First-principles data

Lu5InWO12 (P1) by DFT (PBEsol) → volume of the unit cell 239.6 Å³, number of formula units Z 1
ScWCl6 (Fm-3m) by r2SCAN+rVV10 → volume of the unit cell 932.2 Å³, number of formula units Z 4
SrCd2As2 (P-3m1) by SevenNet-l3i5 (machine-learned potential) → volume of the unit cell (Z = 1) 133.1 Å³
WTaSi4C6 (P3m1) by DFT (PBEsol) → volume of the unit cell 136.3 Å³, number of atoms in the cell 12
La2RhPdB2N2 (C222) by DFT (PBEsol) (remark: doubtful: it relaxed to a cell whose proportions differ from the given one's by over 8%) → volume of the unit cell (48 atoms) 665.2 Å³
Ga4AlAs2Sb3 (Imm2) by PET-OMat-S (machine-learned potential) → volume of the unit cell 548.2 Å³, number of formula units Z 2
SbB2As3 (P-3m1) by PBE+D3(BJ) → volume of the unit cell (Z = 2) 209.8 Å³, volume per atom 17.48 Å³
Nb4GaC3 (P63/mmc) by DFT (PBEsol) → volume of the unit cell (16 atoms) 201.7 Å³
NaLi2Bi3S6 (C2/m) by PBE+D4 → volume of the unit cell (24 atoms) 526.8 Å³
PtCu5 (P4/mmm) by HSE06 hybrid DFT → volume of the unit cell (Z = 1) 75.32 Å³
NaAgTa2O6 (C2/m) by r2SCAN meta-GGA → volume of the unit cell 570.4 Å³, number of atoms in the cell 40, volume per atom 14.26 Å³
BaHgOSe (Pm) by SevenNet-l3i5 (machine-learned potential) → volume of the unit cell 406.7 Å³, number of formula units Z 4
BaMg2In2 (I4/mmm) by r2SCAN meta-GGA → volume of the unit cell 299.0 Å³, number of formula units Z 2
CrCuTe4 (P2/m) by DFT (PBEsol) → volume of the unit cell 147.6 Å³, number of formula units Z 1, volume per atom 24.59 Å³
Cu3SiTe (Pmmm) by optB88-vdW → volume of the unit cell 91.19 Å³, number of atoms in the cell 5
Sc3MnIn2 (P4/mmm) by HISS (remark: doubtful) → volume of the unit cell 131.2 Å³, number of formula units Z 1
Lu4AlNbO10 (Cc) by DFT (PBE) → volume of the unit cell 924.9 Å³, number of atoms in the cell 64
W2Nb3 (Fmmm) by r2SCAN meta-GGA → volume of the unit cell (Z = 4) 340.8 Å³, volume per atom 17.04 Å³
Hf2RhHg3 (P4mm) by MS2 → volume of the unit cell 116.1 Å³, number of formula units Z 1, volume per atom 19.35 Å³
In2AlN3 (P3m1) by PET-OMat-S (machine-learned potential) → volume of the unit cell (12 atoms) 170.4 Å³
YCd2SbO6 (R3) by MACE-MPA-0 (machine-learned potential) → volume of the unit cell (hexagonal axes, Z = 3) 409.1 Å³, volume per atom 13.64 Å³
Lu2MgO4 (Fd-3m) by r2SCAN meta-GGA → volume of the unit cell (Z = 8) 756.6 Å³
zinc-blende aluminum phosphide (F-43m) by GFN1-xTB (tight binding) → volume of the unit cell (Z = 4) 172.0 Å³
Ta4C2SbAs (P-6m2) by DFT (PBEsol) → volume of the unit cell (Z = 1) 117.4 Å³
Li4TiMo12S16 (P-1) by r2SCAN meta-GGA → volume of the unit cell (33 atoms) 568.3 Å³
KPdS6I (P312) by MACE-MPA-0 (machine-learned potential) → volume of the unit cell 265.9 Å³, number of formula units Z 1
K2SiN2 (Ibam) by r2SCAN meta-GGA → volume of the unit cell (20 atoms) 329.4 Å³, volume per atom 16.47 Å³
CsLa6Bi3 (I4/mmm) by DFT (PBE) → volume of the unit cell 1634 Å³, number of atoms in the cell 40
ZrBi (P213) by DFT (PBEsol) → volume of the unit cell (Z = 4) 190.2 Å³
HfNbTa4Si12 (I222) by DFT (PBEsol) → volume of the unit cell (36 atoms) 523.5 Å³, volume per atom 14.54 Å³
strontium disilicide (SrSi2) (P4132) by DFT (PBEsol) → volume of the unit cell (12 atoms) 272.8 Å³, volume per atom 22.73 Å³
Th3As4 (I-43d) by r2SCAN meta-GGA → volume of the unit cell (Z = 4) 705.9 Å³